Computed values

Cs6GaSb3 [#11] / r²SCAN / unit cell volume: 904.0 Å³ / number of atoms in the cell: 20 / volume per atom: 45.20 Å³
orthorhombic dicalcium germanide / r²SCAN / cell volume V (12 atoms): 333.5 Å³
In2Nb3S6 [#155] / r²SCAN / unit cell volume (hexagonal axes, 33 atoms): 745.5 Å³ / volume per atom: 22.59 Å³
O5Ta2Zn [#141] / r²SCAN / cell volume (Z = 4): 401.3 Å³
Mg5CoS6 [C2/m] / r²SCAN / unit cell volume: 409.2 Å³ / number of atoms in the cell: 24
Ba2IN [#166] / GGA-PBEsol / unit-cell volume (hexagonal axes, Z = 3): 365.7 Å³
Al2S2Se [#109] / HSE / cell volume: 493.2 Å³ / number of formula units Z: 4
zircon dysprosium vanadate / r2SCAN+D3 / cell volume (24 atoms): 315.4 Å³
YPd2Sn [Fm-3m] / LAK / volume of the unit cell (Z = 4): 327.8 Å³
BaCl2F8 [I-4] / r²SCAN / unit cell volume: 693.0 Å³ / number of formula units Z: 4
AlGaP2 [#115] / SCAN / volume of the unit cell: 81.96 Å³ / number of atoms in the cell: 4
AlNi6Ti5 [#71] / HSE12 / unit cell volume: 312.5 Å³ / number of atoms in the cell: 24
Al3BaGaO8Sr [#143] / GGA-PBEsol / unit cell volume (14 atoms): 192.1 Å³
dimagnesium carbide [#225] / GGA-PBEsol / cell volume V (Z = 4): 159.3 Å³
CaClNSn [#160] / PBE+D3(BJ) / cell volume (hexagonal axes): 247.0 Å³ / number of atoms in the cell: 12
Cd2S3Sn [#139] / GGA-PBEsol / unit-cell volume (12 atoms): 251.9 Å³
Pt2Sc2Sn [#127] / r²SCAN / unit cell volume (Z = 2): 190.2 Å³
GaInSTe [#160] / rVV10 / unit cell volume (hexagonal axes): 355.2 Å³ / number of atoms in the cell: 12
NiO2 [Pnnm] / r²SCAN / unit cell volume: 51.12 Å³ / number of atoms in the cell: 6
Ba2Cu3Pd [#69] / r²SCAN / unit cell volume: 1188 Å³ / number of atoms in the cell: 48 / volume per atom: 24.76 Å³
LaMn4N8Th3 [#123] / r²SCAN / cell volume V: 210.7 Å³ / number of atoms in the cell: 16
AsCu24Se11 [#1] / r²SCAN / unit cell volume: 600.1 Å³ / number of formula units Z: 1 / volume per atom: 16.67 Å³
O5WZn3 [#1] / r²SCAN / volume of the conventional unit cell (Z = 6): 641.5 Å³
HfZnGa5P7 [C222] / r²SCAN / volume of the conventional unit cell: 1175 Å³ / number of formula units Z: 4 / volume per atom: 20.98 Å³